Simulation summary

orthorhombic CaPdGa₂Si in Cmcm by r2SCAN → second-order elastic constant C44 28.3 GPa, second-order elastic constant C55 62.5 GPa, second-order elastic constant C66 36.9 GPa
orthorhombic Sc₂AuZn₃ in Pmm2 by r2SCAN → second-order elastic constant C44 63.6 GPa, second-order elastic constant C55 40.7 GPa, second-order elastic constant C66 43.9 GPa
triclinic C₃₂H₂₆N₂O₂S₄ in P-1 by r2SCAN+rVV10 → second-order elastic constant C45 -1.2 GPa, second-order elastic constant C46 -1.4 GPa, second-order elastic constant C56 0.1 GPa
YCuGa4 in Cmcm by r2SCAN → second-order elastic constant C11 148 GPa, second-order elastic constant C12 47.0 GPa, second-order elastic constant C13 70.4 GPa, second-order elastic constant C22 153 GPa, second-order elastic constant C23 49.8 GPa, second-order elastic constant C33 140 GPa
trigonal zinc sulfide in P3m1 by r2SCAN → second-order elastic constant C11 130 GPa, second-order elastic constant C12 60.1 GPa, second-order elastic constant C13 45.1 GPa, second-order elastic constant C33 147 GPa, second-order elastic constant C44 30.8 GPa, second-order elastic constant C14 0.0 GPa
monoclinic Sc₅Te₆ in C2/m by r2SCAN+rVV10 → second-order elastic constant C11 104 GPa, second-order elastic constant C12 26.6 GPa, second-order elastic constant C13 39.3 GPa, second-order elastic constant C22 104 GPa, second-order elastic constant C23 38.0 GPa, second-order elastic constant C33 91.2 GPa
monoclinic Co₃Rh₂Ir₄ in C2/m by r2SCAN → second-order elastic constant C46 38.7 GPa
SrZnFe(PO4)2 in P-1 by r2SCAN+U → second-order elastic constant C24 7.5 GPa, second-order elastic constant C25 -7.9 GPa, second-order elastic constant C26 8.4 GPa, second-order elastic constant C34 -6.3 GPa, second-order elastic constant C35 -8.0 GPa, second-order elastic constant C36 3.5 GPa
monoclinic Zr₂RhCu in P2₁/m by r2SCAN → second-order elastic constant C44 62.4 GPa, second-order elastic constant C55 25.4 GPa, second-order elastic constant C66 68.2 GPa, second-order elastic constant C15 23.2 GPa, second-order elastic constant C25 -5.4 GPa, second-order elastic constant C35 -3.0 GPa
C5H6N2 in P212121 by r2SCAN+rVV10 → second-order elastic constant C11 18.3 GPa, second-order elastic constant C12 10.9 GPa, second-order elastic constant C13 7.3 GPa, second-order elastic constant C22 18.0 GPa, second-order elastic constant C23 6.5 GPa, second-order elastic constant C33 28.5 GPa
ScSe2 in P-1 by r2SCAN+rVV10 → second-order elastic constant C24 -1.8 GPa, second-order elastic constant C25 -3.5 GPa, second-order elastic constant C26 1.1 GPa, second-order elastic constant C34 14.7 GPa, second-order elastic constant C35 10.0 GPa, second-order elastic constant C36 5.5 GPa
triclinic C₁₅H₁₄O₂ in P-1 by r2SCAN+rVV10 → second-order elastic constant C44 3.0 GPa, second-order elastic constant C55 7.6 GPa, second-order elastic constant C66 4.4 GPa, second-order elastic constant C14 0.0 GPa, second-order elastic constant C15 -1.0 GPa, second-order elastic constant C16 0.0 GPa
orthorhombic Cu₂C₃N₃H₃I₂ in Cmc2₁ by r2SCAN → second-order elastic constant C11 33.2 GPa, second-order elastic constant C12 10.6 GPa, second-order elastic constant C13 5.3 GPa, second-order elastic constant C22 30.3 GPa, second-order elastic constant C23 12.6 GPa, second-order elastic constant C33 30.5 GPa
monoclinic Pb₂Ti₄O₉F₂ in C2/m by r2SCAN → second-order elastic constant C11 200 GPa, second-order elastic constant C12 103 GPa, second-order elastic constant C13 81.0 GPa, second-order elastic constant C22 286 GPa, second-order elastic constant C23 103 GPa, second-order elastic constant C33 164 GPa
CaRhIn in P-62m by r2SCAN → second-order elastic constant C11 117 GPa, second-order elastic constant C12 67.1 GPa, second-order elastic constant C13 64.6 GPa, second-order elastic constant C33 103 GPa, second-order elastic constant C44 41.6 GPa
orthorhombic Y₃Ni₂ in Cmmm by r2SCAN → second-order elastic constant C11 85.3 GPa, second-order elastic constant C12 62.5 GPa, second-order elastic constant C13 61.7 GPa, second-order elastic constant C22 81.7 GPa, second-order elastic constant C23 44.4 GPa, second-order elastic constant C33 87.8 GPa